Computed values

Formula, Space group, Case, Theory, Remark, Result
ordered In0.25Al0.75P0.25As0.75, No. 25, uniaxial strain ∥ [010]: -2%, r²SCAN, -, "minimum optical phonon frequency ω_min at the Γ point (imaginary modes negative) 60.77 cm^-1; orientationally averaged electronic relative permittivity εr,∞ 8.675; n_avg (long-wavelength limit, mean over directions) 2.945"
La4SnP, P4/mmm, -, GGA-PBEsol, -, minimum optical phonon frequency ω_min at the Γ point (imaginary modes negative) 63.60 cm^-1; phonon resistivity ρph perpendicular to c at T = 300 K 54.14 uOhm cm; phonon-limited resistivity along the c axis at 300 K 70.07 uOhm cm; EPC constant λ 0.417; electron mean free path at 300 K 4.044 nm
ordered AlAs0.2Sb0.8, No. 160, at 1.5 GPa, r²SCAN, -, minimum optical phonon frequency ω_min at the Γ point (imaginary modes negative) 40.33 cm^-1
Sn3SeS5, No. 146, -, LDA, -, minimum optical phonon frequency ω_min at the Γ point (imaginary modes negative) 71.59 cm^-1
L12 Ni3Sn, -, uniaxial strain ∥ [001]: -0.8%, HISS, -, minimum optical phonon frequency ω_min at the Γ point (imaginary modes negative) 147.5 cm^-1
ordered InGa0.5Al0.5O3, No. 187, -, GGA-PBEsol, -, "minimum optical phonon frequency ω_min at the Γ point (imaginary modes negative) 87.41 cm^-1; orientationally averaged electronic relative permittivity εr,∞ 4.231; κl,avg (300 K) 21.80 W m⁻¹ K⁻¹; basal-plane (⊥ c) lattice thermal conductivity at T = 300 K 23.34 W m⁻¹ K⁻¹; κL,c(300 K) 18.71 W m⁻¹ K⁻¹; κl,avg (300 K, no isotope scattering) 21.88 W m⁻¹ K⁻¹"
CsNaHgSe2, I-4m2, on the lattice of CsNaHgTe2, r²SCAN, -, minimum optical phonon frequency ω_min at the Γ point (imaginary modes negative) 11.13 cm^-1
Sr6SnGeNF, No. 216, -, PBEsol+D3(BJ), -, minimum optical phonon frequency ω_min at the Γ point (imaginary modes negative) -38.98 cm^-1
ordered BaSr0.5Ca3.5Cd, No. 107, -, GGA-PBEsol, -, minimum optical phonon frequency ω_min at the Γ point (imaginary modes negative) 37.77 cm^-1
TaW3Mo3Al, No. 146, -, GGA-PBEsol, -, minimum optical phonon frequency ω_min at the Γ point (imaginary modes negative) 102.5 cm^-1; phonon resistivity ρph perpendicular to c at T = 300 K 45.97 uOhm cm; phonon-limited resistivity along the c axis at 300 K 45.94 uOhm cm; EPC constant λ 0.787; electron mean free path at 300 K 2.583 nm
K2CoF2Br2, No. 12, +1% equibiaxial strain in (001), r²SCAN, -, minimum optical phonon frequency ω_min at the Γ point (imaginary modes negative) 67.69 cm^-1
cubic hafnium oxide, No. 225, -, HSE, -, minimum optical phonon frequency ω_min at the Γ point (imaginary modes negative) 248.1 cm^-1
ZnN6, No. 5, -2.4% equibiaxial strain in (001), r²SCAN, -, "minimum optical phonon frequency ω_min at the Γ point (imaginary modes negative) 40.02 cm^-1; orientationally averaged electronic relative permittivity εr,∞ 3.002; n_avg (long-wavelength limit, mean over directions) 1.732"
Cd6S5Se, P31m, -, r2SCAN+D3(BJ), -, "minimum optical phonon frequency ω_min at the Γ point (imaginary modes negative) 38.85 cm^-1; orientationally averaged electronic relative permittivity εr,∞ 5.553; n_avg (long-wavelength limit, mean over directions) 2.356"
YAuAgMg, No. 216, -, HSE, -, minimum optical phonon frequency ω_min at the Γ point (imaginary modes negative) 61.74 cm^-1
bromine monochloride, No. 63, -, rVV10, doubtful: it relaxed to a cell whose proportions differ from the given one's by over 8%, minimum optical phonon frequency ω_min at the Γ point (imaginary modes negative) 46.44 cm^-1